{"formula": "Sr2WN3 (strontium tungsten nitride)", "sg": "P-1", "xc": "DFT-r2SCAN", "volume of the unit cell (Z = 2) [Å³]": 207.5, "volume per atom [Å³]": 17.29}
{"formula": "TiS2 (titanium sulfide)", "sg": "Pbcn", "xc": "PET-MAD-S 1.6 (machine-learned potential)", "volume of the unit cell [Å³]": 227.3, "number of formula units Z": 4}
{"formula": "CsKCl2 (cesium potassium chloride)", "sg": "P4/mmm", "xc": "PBE+D3+SOC", "volume of the unit cell [Å³]": 157.5, "number of formula units Z": 1}
{"formula": "Nb2CN", "sg": "Imm2", "xc": "SevenNet-0 (machine-learned potential)", "volume of the unit cell [Å³]": 92.17, "number of formula units Z": 2}
{"formula": "LuNi2B2C", "sg": "I4/mmm", "xc": "BLYP", "volume of the unit cell (Z = 2) [Å³]": 131.9, "volume per atom [Å³]": 10.99}
{"formula": "intermetallic NiRhCu8", "sg": "P2/m", "xc": "AM05", "volume of the unit cell (Z = 1) [Å³]": 114.7}
{"formula": "VP4", "sg": "C2/c", "xc": "DFT-HSE06", "volume of the unit cell (Z = 4) [Å³]": 306.8}
{"formula": "intermetallic TaAl12", "sg": "Im-3", "xc": "DFT-PBEsol", "volume of the unit cell (26 atoms) [Å³]": 441.2, "volume per atom [Å³]": 16.97}